Q: What does r2SCAN+rVV10 give for monoclinic RhAuBi₃ (P2₁/c, No. 14)?
A: The energy above hull (E_hull) is 62 meV per atom, the crystal binding energy relative to isolated atoms is 3.53 eV atom⁻¹, the Fermi-level density of states is 0.50 per eV per atom, the bare linear specific-heat coefficient γb is 5.85 mJ/(mol K²), the density is 12.04 g/cm^3 and the spin-orbit-corrected formation energy per atom is -0.037 eV atom⁻¹.

Task: estimate the PBEsol+DMFT result for tetragonal MnAl₂ (P4/mmm, No. 123).
Answer: linear specific heat coefficient γ 19.083 mJ/(mol K²)

Q: What does r2SCAN give for UIr2Zn20 (Fd-3m)?
A: The energy above hull (E_hull) is 0.0 meV per atom, the crystal binding energy relative to isolated atoms is 2.34 eV atom⁻¹, the Fermi-level density of states is 0.26 per eV per atom, the bare linear specific-heat coefficient γb is 14.0 mJ/(mol K²), the density is 9.14 g/cm^3 and the spin-orbit-corrected formation energy per atom is -0.199 eV atom⁻¹.
Measurements on it find a Sommerfeld coefficient of 451 mJ/(mol K²).

Q: What does r2SCAN+rVV10 give for tetragonal BaSr₃Pt (I4mm, No. 107)?
A: The energy above hull (E_hull) is 0.0 meV per atom, the crystal binding energy relative to isolated atoms is 3.27 eV atom⁻¹, the Fermi-level density of states is 0.59 per eV per atom, the bare linear specific-heat coefficient γb is 7.00 mJ/(mol K²), the density is 4.27 g/cm^3 and the spin-orbit-corrected formation energy per atom is -0.410 eV atom⁻¹.

Task: estimate the r2SCAN result for Zr3Pd4Ga4 (Immm).
Answer: energy above hull (E_hull) 104 meV per atom, crystal binding energy relative to isolated atoms 4.76 eV atom⁻¹, Fermi-level density of states 0.53 per eV per atom, bare linear specific-heat coefficient γb 13.9 mJ/(mol K²) and density 8.71 g/cm^3

Task: estimate the PBEsol+DMFT result for Ni2CuAl (I4/mmm).
Answer: linear specific heat coefficient γ 3.392 mJ/(mol K²)

Q: What does r2SCAN+U give for NiPtF6 (R-3)?
A: The S_vib(50 K) is 12.8 J/(mol K), the S_vib(100 K) is 46.4 J/(mol K), the S_vib(200 K) is 118.4 J/(mol K), the S_vib(298 K) is 176.8 J/(mol K), the S_vib(600 K) is 300.8 J/(mol K) and the S_vib(1000 K) is 398.4 J/(mol K).

Q: What does PBEsol+DMFT give for cubic WMnFeAl (F4̄3m, No. 216) (-1% biaxial strain in the (001) plane)?
A: The linear specific heat coefficient γ is 1.544 mJ/(mol K²).